Ta6CrRu (space group I4/mmm)
functional: MACE-MPA-0 (machine-learned potential)
volume of the conventional unit cell: 268.8 Å³
number of formula units Z: 2

tetragonal vanadyl phosphate (VPO5) (space group P4/nmm)
functional: PET-OMat-S+D3(BJ) (machine-learned potential)
volume of the conventional unit cell: 165.5 Å³
number of atoms in the cell: 14

Gd3GaC (space group Pm-3m)
functional: PET-OMat-S (machine-learned potential)
volume of the conventional unit cell (5 atoms): 118.7 Å³

triclinic ScPtGe2As5 (space group P-1)
functional: r2SCAN+rVV10
volume of the conventional unit cell: 1563 Å³
number of formula units Z: 8
volume per atom: 21.71 Å³

orthorhombic SnSiO4 (space group C2221)
functional: DFT-PBE
volume of the conventional unit cell (24 atoms): 417.8 Å³

trigonal lithium hexafluorotitanate (Li2TiF6) (space group P-31m)
functional: DFT-HSE06
volume of the conventional unit cell: 91.93 Å³
number of formula units Z: 1

tetragonal Zr2Ni2GeSi (space group P4mm)
functional: DFT-PBEsol
volume of the conventional unit cell: 90.82 Å³
number of atoms in the cell: 6

hexagonal MnCoSi (space group P63/mmc)
functional: MACE-MPA-0 (machine-learned potential)
volume of the conventional unit cell: 68.31 Å³
number of atoms in the cell: 6